Formula  Theory  Result
rhombohedral double perovskite Ba2BiSbO6(01-12)/monoclinic Ga2O3(100) junction  r2SCAN+rVV10  minimum interfacial distance 1.89 Å
MAX-phase Zr2InN(0001)/orthorhombic InS(010) junction  r2SCAN+rVV10  minimum interfacial distance 2.52 Å; interfacial dipole energy -1.36 eV